First-principles data

monoclinic FePSe (space group P2₁/c, no. 14) was studied in PET-OMAD-S (machine-learned potential), where its unit cell volume (Z = 4) equals 168.5 Å³ and its volume per atom equals 14.04 Å³. monoclinic Cs₄BeP₂ (space group C2/m, no. 12) was studied in r2SCAN+rVV10, where its cell volume equals 501.2 Å³ and its number of atoms in the cell equals 14. cubic SrCaHfZrO₆ (space group F-43m, no. 216) was studied in SevenNet-l3i5 (machine-learned potential), where its cell volume equals 572.3 Å³, its number of atoms in the cell equals 40 and its volume per atom equals 14.31 Å³. Within DFT-PBEsol, tetragonal Ge₂SSe (space group I-42d, no. 122) is found to have a volume of the conventional unit cell of 387.9 Å³, a number of formula units Z of 4 and a volume per atom of 24.24 Å³. Within rev-vdW-DF2, triclinic CaSrP₂Te₃Se₃ (space group P1, no. 1) is found to have a cell volume V of 307.4 Å³, a number of atoms in the cell of 10 and a volume per atom of 30.74 Å³. Pd2MnIn (space group Pmma) was studied in DFT-r2SCAN, where its cell volume (8 atoms) equals 130.6 Å³. monoclinic Cs₂Al₂P₂S (space group C2/m, no. 12) was studied in PET-OMAD-S (machine-learned potential), where its unit cell volume equals 378.7 Å³, its number of atoms in the cell equals 14 and its volume per atom equals 27.05 Å³. Within MACE-MPA-0 (machine-learned potential), Cd3ZnO4 (space group Pm) is found to have a volume of the unit cell of 125.8 Å³, a number of atoms in the cell of 8 and a volume per atom of 15.73 Å³. monoclinic H₂BOF₃ (space group P2₁/c, no. 14) was studied in r2SCAN+rVV10, where its unit cell volume equals 258.2 Å³, its number of atoms in the cell equals 28 and its volume per atom equals 9.220 Å³. Within DFT-HSE06, tetragonal ZnIn₂GeAs₄ (space group I-42m, no. 121) is found to have a unit-cell volume (Z = 2) of 408.6 Å³ and a volume per atom of 25.54 Å³. orthorhombic KBiF₆ (space group Pmn2₁, no. 31) was studied in r2SCAN+rVV10, where its unit cell volume (Z = 2) equals 276.0 Å³. Hf2GaSb3 (space group P-4m2) was studied in r2SCAN+rVV10, where its unit cell volume equals 131.1 Å³ and its number of formula units Z equals 1. trigonal MgZn₃S₂Se₂ (space group P3m1, no. 156) was studied in PET-MAD-S 1.6 (machine-learned potential), where its volume of the conventional unit cell equals 175.5 Å³ and its number of formula units Z equals 1. orthorhombic YVIr₂Sb₂ (space group Pmn2₁, no. 31) was studied in DFT-r2SCAN, where its conventional cell volume equals 249.5 Å³ and its number of formula units Z equals 2. tetragonal NaTaCl₆ (space group P4₂/mcm, no. 132) was studied in DFT-r2SCAN, where its unit cell volume equals 424.2 Å³, its number of atoms in the cell equals 16 and its volume per atom equals 26.51 Å³. monoclinic TlAg₃Te₂ (space group C2/m, no. 12) was studied in DFT-PBE, where its volume of the conventional unit cell (Z = 4) equals 681.8 Å³. orthorhombic SrMgIn₂ (space group Cmcm, no. 63) was studied in r2SCAN+rVV10, where its unit cell volume equals 439.7 Å³ and its number of atoms in the cell equals 16. Within BLYP, monoclinic HfZr₄NbN₆ (space group Cm, no. 8) is found to have a volume of the conventional unit cell of 295.8 Å³ and a number of formula units Z of 2. Within DFT-r2SCAN, monoclinic CaTh₄(AsO₄)₆ (space group C2, no. 5) is found to have a unit cell volume of 914.2 Å³ and a number of atoms in the cell of 70. monoclinic BaZr₂O₅ (space group C2/m, no. 12) was studied in DFT-PBEsol, where its unit cell volume equals 723.9 Å³ and its number of formula units Z equals 6. antiperovskite Mn3RhN (space group Pm-3m) was studied in DFT-r2SCAN, where its volume of the unit cell (Z = 1) equals 60.55 Å³ and its volume per atom equals 12.11 Å³. Within DFT-r2SCAN, RuAsPo (space group P21/c) is found to have a cell volume (Z = 4) of 254.6 Å³. tetragonal W₂CuAl₅ (space group P4/mmm, no. 123) was studied in EAM (force field), where its unit cell volume (Z = 1) equals 129.3 Å³ and its volume per atom equals 16.16 Å³. defect chalcopyrite CdAl₂Te₄ (space group I-4, no. 82) was studied in r2SCAN+rVV10, where its conventional cell volume equals 451.8 Å³ and its number of atoms in the cell equals 14. Within rev-vdW-DF2, monoclinic SnPtTe₄ (space group P2/m, no. 10) is found to have a unit cell volume of 174.5 Å³ and a number of formula units Z of 1. K2BaCr2O8 (space group R-3m) was studied in DFT-r2SCAN, where its cell volume (hexagonal axes) equals 605.7 Å³ and its number of atoms in the cell equals 39. tetragonal WVN₂ (space group P4/mmm, no. 123) was studied in MACE-MPA-0 (machine-learned potential), where its unit cell volume equals 37.27 Å³ and its number of atoms in the cell equals 4. Within MACE-MPA-0 (machine-learned potential), WNbVCrC3 (space group Pm) is found to have a volume of the conventional unit cell of 149.9 Å³ and a number of formula units Z of 2. orthorhombic SrYNi₂In₄ (space group Amm2, no. 38) was studied in DFT-r2SCAN, where its unit cell volume equals 349.4 Å³ and its number of atoms in the cell equals 16. double perovskite Ca₂MnReO₆ was studied in DFT-PBE, where its unit-cell volume equals 235.2 Å³, its number of atoms in the cell equals 20 and its volume per atom equals 11.76 Å³. Within r2SCAN+rVV10, cubic Fr₂NaInBr₆ (space group Fm-3m, no. 225) is found to have a unit-cell volume (40 atoms) of 1369 Å³. Within PET-OMat-S (machine-learned potential), PdNiTe2Se2 (space group P2/m) is found to have a conventional cell volume of 131.2 Å³, a number of atoms in the cell of 6 and a volume per atom of 21.87 Å³.